N12 predicts that YAuZnAl2 (I4mm) has a unit cell volume of 186.3 Å³ and a number of formula units Z of 2.